Simulation summary

At the DFT-HSE06 level, VHf2TiO8 (C222, No. 21) (remark: another spin order may be lower) shows a net moment per formula unit of 1.00 μB.
At the optB88-vdW level, TaMnIr2 (P4/mmm) (remark: other calculations of this phase find no net moment) shows a net moment per formula unit of 1.73 μB.
According to r²SCAN+rVV10, Na2(N3)Br (P21/c) has a net moment per formula unit of 0.00 μB.
According to DFT-HSE06, Zn4K10Ge4Se3S14 (Imm2, No. 44) has a net moment per formula unit of 0.00 μB.
At the DFT-HSE06 level, perovskite CrLuO3 (remark: not the ground state) shows a net moment per formula unit of 3.0 μB.
According to HSE06+D3(BJ), VSe2 (Cmce, No. 64) (remark: other calculations of this phase find no net moment) has a net moment per formula unit of 1.00 μB.
According to r²SCAN0, MgLi2Cl4 (Imma, No. 74) has a net moment per formula unit of 0.00 μB.
At the DFT-PBEsol level, TaCrSrBaO6 (F-43m, No. 216) (remark: not the ground state) shows a net moment per formula unit of 3.0 μB.